DFT results

Formula  Space group  Functional  Remark  Result
Ta2AlCo5  C222  EAM (force field)  -  unit cell volume (Z = 2) 207.9 Å³
SrSnZr2O6  P4/mmm  PBEsol  -  unit cell volume 140.1 Å³; number of atoms in the cell 10
Zn3SnSe5  P6_3/mmc  r2SCAN+rVV10  -  unit cell volume 436.1 Å³; number of formula units Z 2; volume per atom 24.23 Å³
cotunnite-type strontium hydride  -  optB86b-vdW  -  unit cell volume 175.0 Å³; number of atoms in the cell 12
In3AlP2As2  Pmm2  PBEsol  -  unit cell volume 202.7 Å³; number of formula units Z 1
3C-gallium phosphide  -  PBE  -  unit cell volume (Z = 4) 166.7 Å³
Nb6CoSn2  P-62m  r2SCAN  -  unit cell volume (9 atoms) 164.2 Å³
La2MnPd3P4  P-4m2  SevenNet-0 (machine-learned potential)  not the ground state  unit cell volume 182.3 Å³; number of atoms in the cell 10; volume per atom 18.23 Å³
ZrNbSi2As2  P4mm  PBEsol  -  unit cell volume (6 atoms) 100.3 Å³; volume per atom 16.71 Å³
LiWO3  R-3c  SevenNet-l3i5 (machine-learned potential)  -  unit cell volume (hexagonal axes, Z = 6) 329.8 Å³; volume per atom 10.99 Å³
SnAu  P6_3/mmc  PBE  -  unit cell volume (Z = 2) 115.9 Å³; volume per atom 28.98 Å³
Mg2STe  I-42d  PBEsol  -  unit cell volume 438.2 Å³; number of formula units Z 4
V4InSnC2  P-6m2  PET-MAD-S 1.6 (machine-learned potential)  -  unit cell volume 107.0 Å³; number of formula units Z 1
GeSn7  P-43m  GFN1-xTB (tight binding)  -  unit cell volume 261.2 Å³; number of formula units Z 1
Y2Se3 (yttrium(III) selenide)  Fddd  HSE06  -  unit cell volume (80 atoms) 2324 Å³; volume per atom 29.05 Å³
Ba2LaCu2NbO8  I4/mcm  PBE0  -  unit cell volume (Z = 4) 757.7 Å³
ScAg4  I4/m  r2SCAN+rVV10  -  unit cell volume (Z = 2) 174.4 Å³; volume per atom 17.44 Å³
RbAg2(CO3)2  P-1  r2SCAN  -  unit cell volume (Z = 1) 172.0 Å³
Heusler VNi2Ga  -  PBEsol  -  unit cell volume 187.5 Å³; number of formula units Z 4
LiMnF5  Pmmn  r2SCAN+rVV10  -  unit cell volume 166.0 Å³; number of atoms in the cell 14
Zr6CoGa2  P-62m  r2SCAN  -  unit cell volume (9 atoms) 178.5 Å³
cooperite (platinum(II) sulfide)  -  HSEsol  -  unit cell volume 72.76 Å³; number of formula units Z 2
Zr2TiRh  P4/mmm  GAM  -  unit cell volume (4 atoms) 76.73 Å³
NaNi4O5  C2/m  r2SCAN  -  unit cell volume 184.0 Å³; number of formula units Z 2